r2SCAN meta-GGA gives Nb3Pd on an a-HfSiO4 substrate (remark: a learned potential made the glass; this method failed a lab check: effective work function on HfO₂) an effective work function of 4.262 eV.

r2SCAN meta-GGA predicts that MoSe2 in C2/m (at p = 1.5 GPa) has a calculated band gap of 0.0 eV. In experiments on MoSe2 (2H, P63/mmc) at ambient pressure, the band gap is 1.1 eV (indirect, bulk).

TM predicts that Ni incorporated on the Co sublattice (NiCo) in HfCoSi in P4/nmm (sublattice concentration 1/8) has a density of states within about 0.4 eV of the Fermi level of 0.623 states/eV per atom.

r2SCAN+rVV10 with HSE06 band edges gives a H interstitial (H_i) in AsSe2 in C2 (at the defect's most favorable μ limit) a formation energy with Fermi level in mid gap of 1.27 eV.

r2SCAN+U predicts that NaFe(SeO3)2 in Pnma has a distance to the next valence band of its spin of 0.00 eV.

r2SCAN meta-GGA gives Li2Si3O7 in Pbcm a bulk modulus of 75 GPa.

r2SCAN meta-GGA predicts that Ho3Co4Ge13 in Pm-3n has a states at the Fermi level per eV per atom of its element (Ho 5d) of 0.27, a states at the Fermi level per eV per atom of its element (Co 3d) of 0.36, a states at the Fermi level per eV per atom of its element (Ge 4s) of 0.036 and a states at the Fermi level per eV per atom of its element (Ge 4p) of 0.21.

r2SCAN+rVV10 gives Hf3Te2 in I4/mmm a formation energy of -0.7 eV/atom.

r2SCAN meta-GGA predicts that MnFeP2 in Pmc21 has a formation energy of -0.5 eV/atom.

r2SCAN+rVV10 predicts that Hg2In2ClF in Pmc21 has an interband ε2 (0.5 eV) of 0.71, an interband ε2 (0.75 eV) of 6.2, an interband ε2 (1 eV) of 8.9, an interband ε2 (1.25 eV) of 10, an interband ε2 (1.5 eV) of 12 and an interband ε2 (2 eV) of 17.

r2SCAN+rVV10 gives FrBaNbS4 in P21/m a field gradient Vzz (Nb) of -4.35 ×10²¹ V/m², a field gradient's asymmetry (Nb) of 0.47, a quadrupole coupling size (Nb) of 33.7 MHz and a highest NQR line (Nb) of 5.51 MHz.

r2SCAN meta-GGA gives Y2Cu7Al3 in P2/m an electrons per atom (filled shells, Y 4d) of 2.3, a band centre from the Fermi level (filled shells, Y 4d) of -2.36 eV, an electrons per atom (filled shells, Cu 3d) of 9.7, a band centre from the Fermi level (filled shells, Cu 3d) of -3.35 eV, an electrons per atom (filled shells, Al 3p) of 2.7 and a band centre from the Fermi level (filled shells, Al 3p) of -3.20 eV.